Computed values

We ran r2SCAN shifted to the HSE06 gap on NaCaB5O9 in P21/c and found that its long-wavelength index of refraction is 1.59, its high-frequency dielectric constant is 2.51, its real refractive index (589 nm) is 1.60, its birefringence in the long-wavelength limit is 0.050, its refractive-index anisotropy at 589 nm is 0.052 and its Abbe coefficient is 80. When Pb2SSe2Sn in P-3m1, #164 is calculated with RPA@r2SCAN, the ΔE_f is -0.6 eV atom⁻¹.